DFT (r2SCAN) run on LaIr2B2 in Fddd finished: imaginary part of the interband dielectric function at 3 eV = 19, imaginary part of the interband dielectric function at 5 eV = 9.8
DFT (r2SCAN) run on Na4ZnP6O18·6H2O in P-1 finished: electron effective mass me* at 3° to [110] = 0.52 m_e, electron effective mass me* at 17° to [1−10] = 0.53 m_e, electron effective mass along a direction 14° from the reciprocal axis c* = 0.55 m_e
r²SCAN+U run on Mg2FeF6 in P42/mnm finished: E_form = -3.4 eV per atom
DFT (LDA) run on In2AlPAs2 in P3m1, neutral In-on-As antisite defect (In_As) (site 2 of 4), supercell of 48 atoms (remark: doubtful) finished: net spin magnetic moment per cell = 0.000 Bohr magnetons
BLYP run on Pb5CdSe6 in C2/m (remark: doubtful: it includes the strain energy of another functional's geometry) finished: E_form = -0.6 eV per atom
r²SCAN+SOC run on LaInSe2 in Amm2, electrons as charge carriers (remark: The undoped crystal's own electrons and holes change the coefficient by 10 μV/K or more up to 10¹⁸ per cm³ at 300 K, up to 10¹⁹ at 600 K and up to 10²⁰ at 900 K, and the second set's often at heavier doping and lower temperature too. Those values, of which some even have their sign reversed, hang on the gap, and on giving electrons and holes the same relaxation time. r2SCAN usually makes a gap too narrow. HSE06 gives these bands a gap of 0.32 eV) finished: Seebeck coefficient (1e+18 cm⁻³ doping, 300 K) = -315 uV/K, Seebeck coefficient (1e+19 cm⁻³ doping, 300 K) = -330 uV/K, Seebeck coefficient (1e+20 cm⁻³ doping, 300 K) = -151 uV/K, Seebeck coefficient (1e+21 cm⁻³ doping, 300 K) = -31 uV/K
r²SCAN+U+rVV10 run on CaMn3Cl8 in R-3m finished: elastic constant C11 = 62.2 GPa, elastic constant C12 = 18.8 GPa, elastic constant C13 = 10.9 GPa, elastic constant C33 = 23.9 GPa, elastic constant C44 = 6.7 GPa, elastic constant C14 = 1.5 GPa
PET-OMat-S (machine-learned potential) run on (001) rhenium ditelluride surface in Pa-3, film thickness 13.1 Å finished: surface energy per unit area = 0.4 J/m2
DFT (r2SCAN) run on (110) SnSi3 surface in P-4m2 finished: surface ionization energy = 4.8 eV
r²SCAN with HSE06 band edges run on SrTiN2 in P4/nmm, Ti-on-Sr antisite defect (Ti_Sr) (remark: further charges may be stable) finished: zero-phonon line (ZPL) for hole capture at q = +1 = 1.61 eV, reorganization energy for hole capture by the q = +1 defect = 0.65 eV, average phonon energy for hole capture in charge state +1 = 65 meV, emission peak energy for radiative hole capture in charge state +1 = 0.96 eV, emission FWHM at 300 K for hole capture in charge state +1 = 0.52 eV
BEEF-vdW run on C11b Cr2Al in I4/mmm, +2% uniaxial strain along [100] finished: frequency of the lowest Γ-point optical mode (negative values denote imaginary frequencies) = 220.1 cm⁻¹
hybrid DFT (HSE06) run on (021) SrNiRuO6 surface in C2, outermost layer O, subsurface 2 O, from the bulk band edges finished: surface ionization energy = 7.7 eV